BSE on r2SCAN predicts that orthorhombic Ga1 N1 O4 in Pca2$_{1}$, orthorhombic has a N K-edge linear dichroism of 18.01 Mb and a BSE core-exciton binding energy of the first N K-edge peak of 5.8 eV.